1. SrRh2P2 (I4/mmm): DFT-r2SCAN conventional cell volume (Z = 2) 184.6 Å³
2. orthorhombic BaCuO₂ (Cmcm, No. 63): MACE-MPA-0 (machine-learned potential) unit cell volume (Z = 4) 268.0 Å³, volume per atom 16.75 Å³
3. trigonal ZrHfS₃Te (P3m1, No. 156): DFT (LDA) unit cell volume (6 atoms) 138.6 Å³
4. orthorhombic Mo₂Fe (Fmmm, No. 69): SevenNet-0 (machine-learned potential) unit cell volume 171.2 Å³, number of formula units Z 4
5. orthorhombic Ga₂Se₃: DFT-r2SCAN volume of the unit cell (Z = 2) 252.7 Å³, volume per atom 25.27 Å³
6. monoclinic V₂Mo₂O₁₁ (Cc, No. 9): DFT-r2SCAN cell volume 1577 Å³, number of formula units Z 8, volume per atom 13.14 Å³
7. tetragonal NaSr₂Co₈Al₈ (P4/mmm, No. 123): DFT-r2SCAN unit-cell volume 315.4 Å³, number of atoms in the cell 19
8. monoclinic ScFeMo₄ (C2/m, No. 12): PET-OMat-S (machine-learned potential) conventional cell volume 190.1 Å³, number of atoms in the cell 12, volume per atom 15.84 Å³
9. SiB6 (Pm-3m): r²SCAN+rVV10 volume of the unit cell 70.21 Å³, number of atoms in the cell 7
10. triclinic ordered Sn₁.₅Ge₁.₅Cl₈ (P1, No. 1): rVV10 unit cell volume (22 atoms) 572.8 Å³, volume per atom 26.04 Å³
11. ZrGa2Al (I-4m2): DFT-r2SCAN cell volume V (8 atoms) 138.1 Å³
12. CaPd4Al8 (I4/mmm): r²SCAN+rVV10 unit cell volume 417.0 Å³, number of formula units Z 2